Within r2SCAN, trigonal ZnCuF6 in P-31c, no. 163 is found to have a stiffness coefficient c11 of 82.5 GPa, a stiffness coefficient c12 of 27.7 GPa, a stiffness coefficient c13 of 39.1 GPa, a stiffness coefficient c33 of 127 GPa, a stiffness coefficient c44 of 45.9 GPa and a stiffness coefficient c15 of -1.9 GPa.